DFT results

crystal; space group; method; remark; result
Zn4Te3Se; R3m, No. 160; HSE; -; unit cell volume (hexagonal axes, 24 atoms) 661.2 Å³
HfZr2S2Se4; P3m1; DFT-LDA; -; unit cell volume (9 atoms) 204.0 Å³
ZrTiPt2Si2; P-4m2, No. 115; r²SCAN; -; "unit cell volume 107.6 Å³; number of formula units Z 1"
Ti2SnH3; P4/nmm, No. 129; r²SCAN; -; "unit cell volume 135.4 Å³; number of formula units Z 2"
Au3(NO2)4(NO3)16As; P-1; HSE06+D3; -; "unit cell volume 1059 Å³; number of formula units Z 1"
Co6ZnGaPb4; P6/mmm, No. 191; HSE12s; doubtful: the cell isn't fully relaxed; unit cell volume (12 atoms) 247.1 Å³
Na3H5Se4O16; P-1, No. 2; r²SCAN; -; "unit cell volume 349.7 Å³; number of formula units Z 1; volume per atom 12.49 Å³"
rocksalt lead monoselenide; -; DFT-LDA; -; "unit cell volume 220.5 Å³; number of formula units Z 4; volume per atom 27.56 Å³"
titanium orthosilicate (TiSiO4); Cmmm, No. 65; vdW-DF-cx; -; unit cell volume (Z = 2) 110.7 Å³
EuAg5; F-43m; r²SCAN; -; "unit cell volume 487.6 Å³; number of atoms in the cell 24"
Al5N2AsSb2; R3m, No. 160; r²SCAN; doubtful: it relaxed to a cell whose proportions differ from the given one's by over 8%; "unit cell volume (hexagonal axes) 586.0 Å³; number of atoms in the cell 30; volume per atom 19.53 Å³"
Zn5S2Se2Te; I-4m2, No. 119; GGA-PBE; -; "unit cell volume 465.4 Å³; number of formula units Z 2"
MoTi2Se6; C2/m, No. 12; rVV10; -; unit cell volume (18 atoms) 392.8 Å³
Mg3Y6AlIn2; Immm, No. 71; r²SCAN; -; unit cell volume (24 atoms) 624.9 Å³
SrPbHf2O6; I4mm, No. 107; MACE-MPA-0 (machine-learned potential); -; "unit cell volume (20 atoms) 288.9 Å³; volume per atom 14.44 Å³"
Ac2O2Te; P-3m1, No. 164; r²SCAN; -; "unit cell volume 125.5 Å³; number of formula units Z 1"
aluminium nitride (AlN); P63/mmc, No. 194; DFT-LDA; -; unit cell volume (Z = 2) 58.37 Å³
Y3Ag2Ga; P4/mmm, No. 123; PET-OMat-S (machine-learned potential); -; "unit cell volume 142.5 Å³; number of atoms in the cell 6"
Sc3ZnAl7Ge; Pmmm, No. 47; r²SCAN; -; unit cell volume (12 atoms) 202.8 Å³
CaIrO3-type magnesium metagermanate; -; MS0; -; "unit cell volume (20 atoms) 181.5 Å³; volume per atom 9.074 Å³"
AlNbO3; P2/c; r²SCAN; -; "unit cell volume 200.2 Å³; number of atoms in the cell 20"
chalcopyrite AgFeSe2; -; B3LYP; -; "unit cell volume (16 atoms) 413.4 Å³; volume per atom 25.84 Å³"
Sr2YAlAg2Se6; Cm, No. 8; GGA-PBEsol; -; "unit cell volume 570.0 Å³; number of formula units Z 2; volume per atom 23.75 Å³"
Sr2MgSb2; Cmc21, No. 36; GGA-PBEsol; -; "unit cell volume (Z = 4) 660.4 Å³; volume per atom 33.02 Å³"